According to r2SCAN+rVV10, IrTeI (C2/m) has a density of 8.71 g/cm³ and a cohesive energy of 4.07 eV/atom.